Within r2SCAN+rVV10, silicon lanthanum titanium oxide glass (Si0.5La0.33Ti0.17O1.835) (remark: a learned potential made the glass) is found to have a mass per unit volume of 4.13 g/cm^3.

Te-Se-Ge glass (14 at.% Se and 8 at.% Ge, balance Te) was studied in r2SCAN+rVV10 (remark: a learned potential made the glass), where its mass per unit volume equals 5.51 g/cm^3.

Zn2KRbAs2 (P-3m1) was studied in DFT-PBEsol, where its theoretical density equals 4.180 g/cm^3, its avg. NN distance rNN equals 2.810 Å, its unit-cell edge length a equals 4.208 Å, its lattice constant c equals 10.49 Å and its avg. NN distance at the As site (3 neighbors) equals 2.430 Å.

BaMn2Ga9 (P6/mmm) was studied in DFT (r2SCAN), where its theoretical density equals 6.44 g/cm^3.

Within DFT (r2SCAN), MoZr2CuN4 (P-1) is found to have a theoretical density of 6.72 g/cm^3, a signed distance to the hull of all other phases (positive above) of 131 meV per atom and a cohesive energy of 6.09 eV per atom.

Within DFT (r2SCAN), CaNaCsI3Br (Pnma) is found to have a theoretical density of 3.81 g/cm^3, a signed distance to the hull of all other phases (positive above) of 26 meV per atom and a cohesive energy of 3.10 eV per atom.

Within DFT (r2SCAN), Co-Cr-B glass (30 at.% Cr and 13 at.% B, balance Co) (remark: a learned potential made the glass) is found to have a density (d) of 7.768 g/cm^3, an average coordination number of 12.265, an average bond distance of 2.493 Å and a per-atom formation energy of 0.195 eV per atom.

Sr3AlO4F (I4/mcm) was studied in DFT (r2SCAN), where its theoretical density equals 4.86 g/cm^3, its signed distance to the hull of all other phases (positive above) equals -20 meV per atom and its cohesive energy equals 5.71 eV per atom.

Within DFT (r2SCAN), MoIr3O8 (Immm) is found to have a theoretical density of 10.26 g/cm^3, a cohesive energy of 5.38 eV per atom and a DOS at the Fermi level of 0.293 per eV per atom.

9R Li (R-3m) was studied in DFT (r2SCAN), where its theoretical density equals 0.55 g/cm^3, its signed distance to the hull of all other phases (positive above) equals -2 meV per atom and its DOS at the Fermi level equals 0.46 per eV per atom. Experimentally, Li (bc cubic, Im-3m) has a density of 0.534 g/cm³ (293 K).

MnSc6TeSe (P-62m) was studied in DFT (r2SCAN), where its theoretical density equals 4.576 g/cm^3, its avg. NN distance rNN equals 2.830 Å, its unit-cell edge length a equals 7.557 Å, its lattice constant c equals 7.795 Å and its avg. NN distance at the Mn site (6 neighbors) equals 2.674 Å.

RhGa2CuS5 (Cm) was studied in r2SCAN+rVV10, where its theoretical density equals 4.58 g/cm^3, its signed distance to the hull of all other phases (positive above) equals 14 meV per atom and its cohesive energy equals 4.20 eV per atom.

Pd3SrSi (P4/nmm) was studied in DFT (r2SCAN), where its theoretical density equals 7.64 g/cm^3, its signed distance to the hull of all other phases (positive above) equals 50 meV per atom, its cohesive energy equals 4.48 eV per atom and its DOS at the Fermi level equals 0.33 per eV per atom.

SrCa3N2Br2 (Pm) was studied in DFT-PBEsol, where its theoretical density equals 3.928 g/cm^3, its avg. NN distance rNN equals 2.607 Å, its unit-cell edge length a equals 6.453 Å, its unit-cell edge length b equals 3.724 Å, its lattice constant c equals 7.288 Å and its conventional unit-cell parameter β equals 107.2 °.

Within DFT (r2SCAN), InMnTiC (P6_3mc) is found to have a theoretical density of 6.626 g/cm^3, an avg. NN distance rNN of 2.293 Å, a unit-cell edge length a of 3.120 Å, a lattice constant c of 13.66 Å and an avg. NN distance at the Mn site (3 neighbors) of 2.095 Å.

Zn2CaSb2 (P-3m1) was studied in DFT (r2SCAN), where its theoretical density equals 5.40 g/cm^3, its signed distance to the hull of all other phases (positive above) equals -43 meV per atom and its cohesive energy equals 2.59 eV per atom.

ZTO glass (Sn:Zn = 52:48) was studied in r2SCAN+rVV10 (remark: a learned potential made the glass), where its mass per unit volume equals 6.19 g/cm^3.

Within DFT (r2SCAN), Cu2Mo (P4/mmm) is found to have a theoretical density of 7.240 g/cm^3, an avg. NN distance rNN of 2.479 Å, a unit-cell edge length a of 4.543 Å, a lattice constant c of 2.479 Å and an avg. NN distance at the Cu site (6 neighbors) of 2.551 Å.

Within DFT (r2SCAN), V3Mo3Si2 (R32) is found to have a theoretical density of 7.58 g/cm^3, a signed distance to the hull of all other phases (positive above) of -23 meV per atom, a cohesive energy of 5.54 eV per atom and a DOS at the Fermi level of 0.38 per eV per atom.

silicon germanium niobium gallium oxide glass (Si0.55Ge0.19Nb0.15Ga0.11O2.02) was studied in r2SCAN+rVV10 (remark: a learned potential made the glass), where its mass per unit volume equals 3.01 g/cm^3.

Within DFT (r2SCAN), ZnSiO2 (Ima2) is found to have a theoretical density of 1.76 g/cm^3, a signed distance to the hull of all other phases (positive above) of 528 meV per atom and a cohesive energy of 4.69 eV per atom.

Within r2SCAN+rVV10, K3TaTe4 (Pnma) is found to have a theoretical density of 4.35 g/cm^3, a signed distance to the hull of all other phases (positive above) of -64 meV per atom and a cohesive energy of 3.58 eV per atom.

Within r2SCAN+rVV10, silicon aluminum oxide glass (Si0.54Al0.46O1.77) (remark: a learned potential made the glass) is found to have a mass per unit volume of 2.59 g/cm^3.

RhSc3S6 (R3) was studied in r2SCAN+rVV10, where its theoretical density equals 3.63 g/cm^3, its signed distance to the hull of all other phases (positive above) equals 109 meV per atom and its cohesive energy equals 5.41 eV per atom.